r2SCAN+U, harmonic, at constant volume gives orthorhombic O$_4$Ti$_3$ (space group Pnma) a vibrational heat capacity C$_v$ at 298 K from r2SCAN+U harmonic phonons of 128.8 J/(mol K).

r2SCAN+U, harmonic, at constant volume predicts that orthorhombic O$_5$PbTi$_2$ (space group Pmmn) has a vibrational heat capacity C$_v$ at 298 K from r2SCAN+U harmonic phonons of 153.6 J/(mol K).

r2SCAN+U, harmonic, at constant volume gives orthorhombic AgCaO$_4$V (space group Pnma) a vibrational heat capacity C$_v$ at 298 K from r2SCAN+U harmonic phonons of 137.2 J/(mol K).

r2SCAN+U, harmonic, at constant volume predicts that orthorhombic CuO$_4$Pd$_3$ (space group Pmna) has a vibrational heat capacity C$_v$ at 298 K from r2SCAN+U harmonic phonons of 152.8 J/(mol K).